Computed values

Task: estimate the r2SCAN meta-GGA result for LaRhAs in P63/mmc.
Answer: average QTAIM atomic volume of La 21.4 Å³, average QTAIM atomic volume of Rh 22.1 Å³ and average QTAIM atomic volume of As 22.6 Å³

Task: estimate the r²SCAN+U result for Ag3PuI2Cl6 in C2/m.
Answer: average QTAIM atomic volume of Ag 20.0 Å³, average QTAIM atomic volume of Pu 18.2 Å³, average QTAIM atomic volume of I 42.3 Å³ and average QTAIM atomic volume of Cl 30.4 Å³

Q: What does r2SCAN meta-GGA give for CaPt₂Ga₅ in Immm, No. 71?
A: The average QTAIM atomic volume of Ca is 14.3 Å³, the average QTAIM atomic volume of Pt is 25.0 Å³ and the average QTAIM atomic volume of Ga is 16.2 Å³.

Q: What does r²SCAN+rVV10 give for Sr₂ThS₄ in Pbam, No. 55?
A: The average QTAIM atomic volume of Sr is 19.3 Å³, the average QTAIM atomic volume of Th is 20.9 Å³ and the average QTAIM atomic volume of S is 33.2 Å³.

Q: What does r2SCAN meta-GGA give for Ca5Si2O8(CO3) in P21/c?
A: The average QTAIM atomic volume of Ca is 11.7 Å³, the average QTAIM atomic volume of Si is 2.8 Å³, the average QTAIM atomic volume of C is 3.3 Å³ and the average QTAIM atomic volume of O is 15.7 Å³.

Q: What does r²SCAN+rVV10 give for Ba₂ZnBiAs in P2₁/m, No. 11?
A: The average QTAIM atomic volume of Ba is 31.0 Å³, the average QTAIM atomic volume of Zn is 22.2 Å³, the average QTAIM atomic volume of Bi is 54.2 Å³ and the average QTAIM atomic volume of As is 39.3 Å³.

Task: estimate the r²SCAN+U result for BaNiCo₂F₈ in P1̄, No. 2.
Answer: average QTAIM atomic volume of Ba 25.0 Å³, average QTAIM atomic volume of Ni 9.0 Å³, average QTAIM atomic volume of Co 11.1 Å³ and average QTAIM atomic volume of F 14.0 Å³

Q: What does r²SCAN+U+rVV10 give for Tl2Cu3NpF12 in R-3m?
A: The average QTAIM atomic volume of Tl is 34.0 Å³, the average QTAIM atomic volume of Cu is 8.8 Å³, the average QTAIM atomic volume of Np is 16.6 Å³ and the average QTAIM atomic volume of F is 15.2 Å³.

Q: What does r2SCAN meta-GGA give for anticotunnite Mg₂Si?
A: The average QTAIM atomic volume of Mg is 6.9 Å³ and the average QTAIM atomic volume of Si is 44.8 Å³.

Task: estimate the r2SCAN meta-GGA result for Hf₄AlN₂ in Cmcm, No. 63.
Answer: average QTAIM atomic volume of Hf 14.9 Å³, average QTAIM atomic volume of Al 21.5 Å³ and average QTAIM atomic volume of N 12.4 Å³

Q: What does r²SCAN+rVV10 give for Ba₂YAg₅Se₆ in C2/m, No. 12?
A: The average QTAIM atomic volume of Ag is 20.6 Å³, the average QTAIM atomic volume of Ba is 26.7 Å³, the average QTAIM atomic volume of Y is 15.5 Å³ and the average QTAIM atomic volume of Se is 30.3 Å³.

Q: What does r2SCAN meta-GGA give for Zr₃V₄Fe₂ in P1̄, No. 2?
A: The average QTAIM atomic volume of Zr is 15.5 Å³, the average QTAIM atomic volume of V is 15.2 Å³ and the average QTAIM atomic volume of Fe is 18.4 Å³.

Q: What does r2SCAN meta-GGA give for Zr₃BS₂ in C2/m, No. 12?
A: The average QTAIM atomic volume of Zr is 13.8 Å³, the average QTAIM atomic volume of B is 17.0 Å³ and the average QTAIM atomic volume of S is 22.3 Å³.

Q: What does r²SCAN+rVV10 give for CsCaErBr₆ in P312, No. 149?
A: The average QTAIM atomic volume of Cs is 40.3 Å³, the average QTAIM atomic volume of Ca is 13.7 Å³, the average QTAIM atomic volume of Er is 15.1 Å³ and the average QTAIM atomic volume of Br is 43.0 Å³.

Q: What does r2SCAN meta-GGA give for Mg₂Zr₃NiIr₂Al in Amm2, No. 38?
A: The average QTAIM atomic volume of Mg is 6.1 Å³, the average QTAIM atomic volume of Zr is 15.1 Å³, the average QTAIM atomic volume of Ni is 29.7 Å³, the average QTAIM atomic volume of Ir is 31.2 Å³ and the average QTAIM atomic volume of Al is 9.5 Å³.

Q: What does r2SCAN meta-GGA give for CaCu₂AgAl₂ in Cmmm, No. 65?
A: The average QTAIM atomic volume of Ca is 14.1 Å³, the average QTAIM atomic volume of Cu is 20.6 Å³, the average QTAIM atomic volume of Ag is 24.7 Å³ and the average QTAIM atomic volume of Al is 11.6 Å³.